{"formula": "SiSn", "sg": "I-4m2", "xc": "GGA-PBE", "volume of the unit cell [Å³]": 331.7, "number of atoms in the cell": 12}
{"formula": "In7GaSe8", "sg": "R3m", "xc": "rVV10", "volume of the conventional unit cell (hexagonal axes, 48 atoms) [Å³]": 1441, "volume per atom [Å³]": 30.01}
{"formula": "KGaPbS4", "sg": "I-4", "xc": "HSE", "unit cell volume (Z = 2) [Å³]": 421.8}
{"formula": "SmI3·9H2O", "sg": "Pmmn", "xc": "HSE06+D3", "unit cell volume (62 atoms) [Å³]": 791.1, "volume per atom [Å³]": 12.76}
{"formula": "NbV", "sg": "Cmmm", "xc": "LAK", "volume of the conventional unit cell [Å³]": 66.19, "number of atoms in the cell": 4, "volume per atom [Å³]": 16.55}
{"formula": "SrPt2Zn3", "sg": "P6/mmm", "xc": "HSE", "unit-cell volume [Å³]": 112.3, "number of atoms in the cell": 6, "volume per atom [Å³]": 18.71}
{"formula": "CoIr2", "sg": "Cm", "xc": "r²SCAN", "unit cell volume (Z = 4) [Å³]": 160.3, "volume per atom [Å³]": 13.36}
{"formula": "PbAlS2F", "sg": "P4/mmm", "xc": "DFT-LDA", "conventional cell volume [Å³]": 85.02, "number of atoms in the cell": 5}
{"formula": "Y2Pt4GeSi3", "sg": "P-4m2", "xc": "r²SCAN", "cell volume [Å³]": 174.6, "number of atoms in the cell": 10}
{"formula": "Ti6MnCo", "sg": "Cmmm", "xc": "GGA-PBEsol", "unit cell volume [Å³]": 232.0, "number of atoms in the cell": 16}
{"formula": "Al3B8", "sg": "Fmmm", "xc": "r²SCAN", "cell volume V (44 atoms) [Å³]": 389.8, "volume per atom [Å³]": 8.860}
{"formula": "Mo2Si", "sg": "I4/mcm", "xc": "r2SCAN+SOC", "unit cell volume (Z = 4) [Å³]": 173.1}
{"formula": "Sc2MgZrB4N2", "sg": "R-3m", "xc": "r²SCAN", "cell volume (hexagonal axes, 30 atoms) [Å³]": 317.7}
{"formula": "Hf2Au", "sg": "I4/mmm", "xc": "r²SCAN", "unit cell volume [Å³]": 121.7, "number of atoms in the cell": 6, "volume per atom [Å³]": 20.29}
{"formula": "Hf6Ta2PbSnB14", "sg": "P3m1", "xc": "r²SCAN", "unit cell volume [Å³]": 276.2, "number of formula units Z": 1, "volume per atom [Å³]": 11.51}
{"formula": "ZrPd6Au5", "sg": "Cmmm", "xc": "r²SCAN", "volume of the conventional unit cell [Å³]": 392.4, "number of formula units Z": 2}
{"formula": "sodium hydride", "sg": "Fm-3m", "xc": "GGA-PBEsol", "unit cell volume (Z = 4) [Å³]": 110.0, "volume per atom [Å³]": 13.75}
{"formula": "GeScSbTe4", "sg": "R3m", "xc": "rev-vdW-DF2", "unit cell volume (hexagonal axes, Z = 3) [Å³]": 637.3}
{"formula": "RuCo2CuAl4", "sg": "R-3m", "xc": "DFT-LDA", "conventional cell volume (hexagonal axes) [Å³]": 285.2, "number of atoms in the cell": 24}
{"formula": "CdBeSeTe", "sg": "P3m1", "xc": "DFT-LDA", "cell volume V [Å³]": 96.21, "number of formula units Z": 1}
{"formula": "CaSn3Te4", "sg": "Pm-3m", "xc": "SG4", "unit-cell volume (8 atoms) [Å³]": 246.5, "volume per atom [Å³]": 30.82}
{"formula": "Li4SbS2I3", "sg": "P21", "xc": "r2SCAN+D4", "cell volume [Å³]": 507.2, "number of formula units Z": 2, "volume per atom [Å³]": 25.36}
{"formula": "LiCu2TaSeS3", "sg": "Cm", "xc": "MACE-MPA-0 (machine-learned potential)", "unit cell volume (16 atoms) [Å³]": 390.3}
{"formula": "Bi6Cu3S10I", "sg": "Pnma", "xc": "HSE", "unit cell volume [Å³]": 1940, "number of formula units Z": 4}